Calculated properties

r2SCAN+rVV10 predicts that triclinic AuGaI2Br2 in P1, no. 1 has a conduction-band effective mass of 0.70 m_0.
DFT-r2SCAN gives a neutral vacancy on the N sublattice in tetragonal TiTaN2 in P4/mmm, no. 123 (1b site (0, 0, 0.5), under N-rich conditions) (remark: Another defect let the crystal relax to a form that is 3 meV per atom lower, so the crystal may be unstable, though in a metal so small a gain may come from the sampling of k-points) an energy of formation of 1.41 eV.
HSE06 with spin–orbit coupling gives electron carriers in monoclinic CaAu2(SO4)4 in C2/m, no. 12 (remark: The electrons are so heavy that they may hop rather than move in bands, which the calculation assumes) a S at carrier concentration 1e+18 cm⁻³ and T = 300 K of -748 uV/K, a S at carrier concentration 1e+19 cm⁻³ and T = 300 K of -550 uV/K, a S at carrier concentration 1e+20 cm⁻³ and T = 300 K of -350 uV/K and a S at carrier concentration 1e+21 cm⁻³ and T = 300 K of -142 uV/K.
r2SCAN+rVV10 predicts that monoclinic RbNaHfS3 in C2/c, no. 15 has an E_above_hull of 36 meV per atom, an E_coh of 4.67 eV/atom, a crystallographic density Dx of 4.00 g/cm³ and a DFT+SOC formation energy of -1.693 eV/atom.